| compound | space group | theory | gravimetric heat capacity at constant volume (298 K) [kJ/(kg K)] |
|---|---|---|---|
| CuAlSnS4 | Imma | r²SCAN | 0.461 |
| monoclinic LiNO₂·H₂O | P2₁/c, monoclinic | r2SCAN+rVV10 | 1.39 |
| orthorhombic ZnVO₃ (zinc vanadium oxide) | Cmcm, orthorhombic | r2SCAN+U | 0.570 |
| SrMg(CO3)2 | R-3 | r²SCAN | 0.673 |
| rhombohedral LiHoS₂ (lithium holmium sulfide) | R-3m, rhombohedral | r²SCAN | 0.391 |
| SrBiF7 | P21/m | r²SCAN | 0.446 |
| triclinic C₈H₁₀MnN₁₂ | P-1, triclinic | r2SCAN+rVV10 | 1.01 |
| orthorhombic CsPrZnTe₃ (cesium praseodymium zinc telluride) | Cmcm, orthorhombic | r2SCAN+rVV10 | 0.203 |
| monoclinic Na₂ZnGe₂S₆ | Cc, monoclinic | r²SCAN | 0.551 |
| tetragonal Sr₄BiPO | I4mm, tetragonal | r2SCAN+rVV10 | 0.272 |
| kutnahorite (CaMn(CO₃)₂) | - | r2SCAN+U | 0.736 |
| tetragonal BeS (beryllium sulfide) | P4₂/mnm, tetragonal | r²SCAN | 0.891 |